First-principles data

| Formula | Space group | Case | measured | Method | Result |
|---|---|---|---|---|---|
| Sr3TeSe2 | No. 71 | - | - | r2SCAN+rVV10 | energy above hull (E_hull) 22 meV atom⁻¹; cohesive energy (E_coh) 4.54 eV/atom; crystallographic density Dx 4.65 g/cm³; E_form (SOC) -2.246 eV/atom |
| Nb4SnC2Bi | P-6m2 | - | - | r2SCAN | worst-axis ρ0λ 21.1 ×10⁻¹⁶ Ω m² |
| Ag6Mo2O7ClF3 | P3m1 | electrons | - | r2SCAN + SOC | maximum PF/τ at 300 K 3.7 ×10¹⁰ W/(m K² s); maximum PF/τ at 600 K 8.8 ×10¹⁰ W/(m K² s); maximum PF/τ at 900 K 12 ×10¹⁰ W/(m K² s) |
| InLaYAl | No. 216 | - | - | HSE06 | minimum optical phonon frequency ω_min at the Γ point (imaginary modes negative) 126.8 cm^-1 |
| BaCaMgBi2 | No. 36 | - | - | HSE06 + SOC | Seebeck coefficient Sa of the undoped material at 300 K -247 μV/K; Seebeck coefficient Sa of the undoped material at 600 K -197 μV/K; Seebeck coefficient Sa of the undoped material at 900 K -170 μV/K; undoped thermopower at 600 K with ∇T along b 77 μV/K; undoped thermopower at 900 K with ∇T along b 75 μV/K |
| I4/mmm Hf3Te2(001) on Im-3m W(110) | - | - | - | r2SCAN+rVV10 | work of interfacial separation 1.48 J/m²; shortest interatomic distance across the interface 2.62 angstrom; contact potential difference Φ(Hf3Te2) − Φ(W) -0.842 eV |
| TlBi(SeO4)2 | No. 148 | - | - | r2SCAN shifted to the HSE06 gap + SOC | photon energy at which the direct absorption coefficient reaches 1 μm⁻¹ 4.10 eV; theoretical absorption onset energy minus bandgap 0.01 eV; photon energy at which the direct absorption coefficient reaches 10 μm⁻¹ 4.38 eV; direct optical absorption coefficient α at λ = 589 nm 0.00 per μm; theoretical maximum power conversion efficiency of a 0.5 μm thick solar cell from direct absorption 0.0 % |
| rutile RuO2 | - | - | band gap = 0 eV (rutile, metallic, no gap) | r2SCAN | theoretical band gap Eg 0.00 eV |
| Cu2CdSnTe4 | No. 121 | Ta_Cd center, site fraction 1/4 | - | TM | theoretical E_LUMO − E_HOMO 0.000 eV |
| NaBe2InF8 | No. 12 | - | - | r2SCAN shifted to the HSE06 gap | nb(589 nm) 1.37; index of refraction for a-polarized light (589 nm) 1.37; real part of the refractive index for E ∥ c at 589 nm 1.38 |
| antiferroelectric NH4H2PO4 | - | - | - | r2SCAN + SOC | spin splitting of the valence band 0.00 meV; spin-splitting energy ΔE (CB) 0.00 meV |
| Cs4H3Br | Pmmm | neutral Br vacancy, 32-atom cell | - | HSE12 | theoretical largest energy gap near the Fermi level 2.336 eV; theoretical E_LUMO − E_HOMO 0.885 eV; net spin magnetization integrated over the cell 1 μ_B; maximum atom-resolved spin moment 0.027 μ_B |
| MgSO3 | R-3 | - | - | r2SCAN shifted to the HSE06 gap | ordinary-ray index of refraction at a wavelength of 589 nm 1.72; real part of the refractive index for E ∥ c at 589 nm 1.71 |
| SrAlSiH | No. 156 | - | - | r2SCAN | splitting of the top two valence bands 0.12 eV |
| cooperite (PtS) | - | -4.5% (100) biaxial strain | - | GFN1-xTB (tight binding) | minimum optical phonon frequency ω_min at the Γ point (imaginary modes negative) 73.87 cm^-1 |
| Ra4CaS5 | R-3m | - | - | r2SCAN+rVV10 shifted to the HSE06 gap | ordinary-ray index of refraction at a wavelength of 589 nm 2.19; real part of the refractive index for E ∥ c at 589 nm 2.21 |